First-principles data

r2SCAN+rVV10 gives Ag$_{8}$Hg$_{16}$In$_{7}$ZrSe$_{32}$ [P1, #1] a unit cell volume (64 atoms) of 1811 Å³ and a volume per atom of 28.29 Å³.